Calculated properties

When RaS$_{2}$SeV [Amm2] is calculated with r2SCAN+rVV10, the magnetic moment per atom is 0.2 μB/atom.
We ran r2SCAN meta-GGA on RbK2PdF5 [P4/mbm] and found that its bulk modulus B$_{0}$ is 31 GPa.
When KAm2Cl6 [P-31m] is calculated with HSE06 hybrid DFT, the theoretical band gap is 0.0 eV.
We ran r2SCAN meta-GGA on Al$_{13}$V [C2/m] and found that its elastic stiffness constant C$_{46}$ is 12.7 GPa.
We ran r2SCAN meta-GGA on BiCuS$_{4}$Zr [Imma] (temperature: 300 K) and found that its median mean free path Λ of thermal energy carriers is 73 nm, its median speed of heat-carrying phonons is 2.1 km s⁻¹ and its median lifetime of heat-carrying phonons is 30 ps.
When AgCu$_{5}$Sc$_{6}$ [Cmmm] is calculated with r2SCAN meta-GGA, the spectral position of the reflectivity minimum is 480 nm and the R at the reflectance dip is 28 %.
When CrH$_{6}$Lu$_{2}$ [Fm$\bar{3}$m] is calculated with r2SCAN meta-GGA, the theoretical band gap is 0.9 eV.
We ran MACE-MPA-0 (machine-learned potential) on In2MnZnF6 [Fm-3m] (+2% biaxial strain in the (110) plane) and found that its E(ε) − E(0) is 3.915 meV/atom and its average in-plane normal stress (+ tensile, − compressive) is 1.952 GPa.
We ran r2SCAN meta-GGA on IrTi$_{3}$Zr$_{2}$ [R$\bar{3}$m] and found that its average QTAIM atomic volume of Zr is 18.5 Å³, its average QTAIM atomic volume of Ti is 14.5 Å³ and its average QTAIM atomic volume of Ir is 29.4 Å³.
We ran r2SCAN+rVV10 with HSE06 band edges on Ca$_{3}$SnO(110) (Pm$\bar{3}$m) on a ZnAl$_{2}$S$_{4}$(110) (Fd$\bar{3}$m) substrate and found that its ΔE$_{v}$ (Ca$_{3}$SnO relative to ZnAl$_{2}$S$_{4}$) is 2.70 eV and its ΔE$_{c}$ (Ca$_{3}$SnO relative to ZnAl$_{2}$S$_{4}$) is -0.47 eV.
We ran r2SCAN+U and HSE06 on Mn3CrO8 [P63mc] (remark: signs depend on the cell's orientation) and found that its e15 coefficient is -0.60 C/m2, its e31 coefficient is 0.15 C/m2 and its e33 coefficient is 0.20 C/m2.
We ran HSE06 hybrid DFT on interstitial O in Hf3O3N2 [Cmcm] and found that its (0/2-) CTL above the VBM is 1.79 eV and its (0/2-) CTL below the CBM is 2.79 eV.
We ran r2SCAN meta-GGA on Ge$_{6}$Ni$_{6}$Sc [Immm] and found that its real part of the dielectric function at 633 nm is 4.1 and its imaginary dielectric function ε$_{2}$(633 nm) is 20.
When SeTa$_{2}$ [P4/nmm] (under uniaxial strain of -0.8% in the [110] direction) is calculated with rVV10, the lowest zone-center optical phonon frequency (negative if imaginary) is 42.08 cm⁻¹.
We ran r2SCAN meta-GGA on Hf$_{2}$O$_{3}$S$_{3}$Zr$_{2}$ [Cm] and found that its mean S–neighbor distance (4 nearest neighbors) is 2.542 Å and its mean O–neighbor distance (4 nearest neighbors) is 2.233 Å.
We ran r2SCAN+rVV10 on AlGaMgSeTe$_{3}$ [P1] and found that its magnitude of e²qQ/h at the Ga site is 3.47 MHz, its highest ν$_{NQR}$(Ga) is 1.74 MHz, its V$_{zz}$(Al) is 0.47 ×10²¹ V/m², its (V$_{xx}$ − V$_{yy}$)/V$_{zz}$ at the Al site is 0.42, its magnitude of e²qQ/h at the Al site is 1.68 MHz and its highest ν$_{NQR}$(Al) is 0.487 MHz.
When Ca$_{7}$GeN$_{6}$ [Pbcn] is calculated with r2SCAN meta-GGA, the frequency ω of the strongest infrared-active mode is 361 cm⁻¹, the IR intensity of the most intense mode is 1204 km/mol, the sum of infrared (IR) band intensities is 14213 km/mol and the max. polar LO freq. is 715 cm⁻¹.
When Ni$_{5}$Pd$_{3}$ [P4/mmm] is calculated with r2SCAN meta-GGA, the logarithmic volume derivative of the magnetic moment is 0.88 and the bulk modulus B is 197 GPa.
When SrTe3O8 [P42/m] is calculated with r2SCAN meta-GGA, the mean vibrational wavenumber of the Sr sublattice is 123 cm⁻¹, the mean vibrational wavenumber of the Te sublattice is 206 cm⁻¹ and the mean vibrational wavenumber of the O sublattice is 433 cm⁻¹.
When HfPd$_{2}$Se$_{6}$ [C2/m] (+1% (010) biaxial strain) is calculated with r2SCAN+rVV10, the distance from palladium to the furthest atom in its first coordination sphere is 2.571 Å and the out-of-plane strain ε$_{⊥}$ for the (010) orientation is -0.328 %.
When F$_{7}$K$_{3}$Mg$_{2}$ [I4/mmm] is calculated with r2SCAN+rVV10, the crystal density is 3.04 g/cm³, the decomposition energy ΔE$_{d}$ (compound minus competing phases) is 0 meV/atom and the crystal binding energy relative to isolated atoms is 4.57 eV per atom.
When hole-type charge carriers in AsNdORu [P4/nmm] is calculated with HSE06 hybrid DFT, the maximum PF/τ at 300 K is 0.016 ×10¹⁰ W/(m K² s), the maximum PF/τ at 600 K is 0.093 ×10¹⁰ W/(m K² s) and the maximum PF/τ at 900 K is 0.36 ×10¹⁰ W/(m K² s).
When the (010) surface of Al$_{2}$MnS$_{2}$Se$_{2}$ [C2] (terminated by half a layer of Al over 2 S, from the bulk band edges) is calculated with r2SCAN meta-GGA, the surface electron affinity (EA) is 4.7 eV.
We ran r2SCAN meta-GGA on Rh2CdGe [P4/mmm] and found that its G is 64 GPa and its modulus of elasticity is 171 GPa.